{"formula": "Li2CdSiSeSTe2", "sg": "No. 8", "xc": "r²SCAN+D3(BJ)", "volume of the unit cell [Å³]": 407.7, "number of formula units Z": 2}
{"formula": "h-W2N3", "xc": "HSE06+D3(BJ)", "volume of the conventional unit cell (10 atoms) [Å³]": 106.5}
{"formula": "Hf3Al2Ge2", "sg": "No. 71", "xc": "PBEsol", "volume of the conventional unit cell (14 atoms) [Å³]": 249.1}
{"formula": "Mg8Hg3ZnS12", "sg": "No. 1", "xc": "r²SCANh", "unit cell volume (24 atoms) [Å³]": 553.2}
{"formula": "Pb3Bi2F12", "sg": "No. 1", "xc": "r2SCAN", "conventional cell volume (17 atoms) [Å³]": 265.9}
{"formula": "ZnAl2Rh2O7", "sg": "No. 186", "xc": "r2SCAN", "cell volume V (24 atoms) [Å³]": 242.4}
{"formula": "TaNb2C3", "sg": "No. 71", "xc": "PBEsol", "cell volume [Å³]": 132.3, "number of atoms in the cell": 12}
{"formula": "FeAsO4", "sg": "No. 109", "xc": "HISS", "remark": "doubtful: the run may have ended in a false, metastable or unconverged electronic or spin state", "unit-cell volume (Z = 4) [Å³]": 210.9}
{"formula": "Pd15TiSe32", "sg": "No. 1", "xc": "r2SCAN", "unit cell volume [Å³]": 1007, "number of formula units Z": 1, "volume per atom [Å³]": 20.98}
{"formula": "Mo2RhNi", "sg": "No. 123", "xc": "PBEsol", "unit-cell volume [Å³]": 54.12, "number of formula units Z": 1, "volume per atom [Å³]": 13.53}
{"formula": "CuSeO4·H2O", "sg": "No. 2", "xc": "r²SCAN+rVV10", "cell volume V [Å³]": 184.9, "number of atoms in the cell": 18}
{"formula": "rock-salt LaTe", "xc": "r2SCAN", "unit-cell volume (8 atoms) [Å³]": 273.4, "volume per atom [Å³]": 34.17}